DFT results

- CaZnO2 (space group Pnma, #62): r2SCAN+D3(BJ) unit cell volume (Z = 4) 187.2 Å³
- CdGeO3 (space group P41, #76): DFT-r2SCAN unit cell volume (20 atoms) 389.2 Å³
- HfS2 (space group Pnma): DFT-r2SCAN unit-cell volume (Z = 4) 214.4 Å³
- TiTaN2 (space group P4/mmm, #123): DFT-PBEsol cell volume 39.67 Å³, number of atoms in the cell 4, volume per atom 9.918 Å³